First-principles data

AFQMC on cohesion (against r2SCAN+rVV10) predicts that Sr2MgP2 in Cmc21 has a correction by AFQMC to the cohesive energy of -0.20 eV per atom.